{"formula": "EuMo6S8 (Chevrel, R-3, hexagonal axes, Z = 3, hexagonal cell)", "source": "measured", "unit-cell volume": "843.8 Å³, or 18.75 Å³ per atom"}
{"formula": "MoSi2 (C11b, I4/mmm, 6 atoms per cell)", "source": "measured", "unit-cell volume": "80.58 Å³, or 13.43 Å³ per atom"}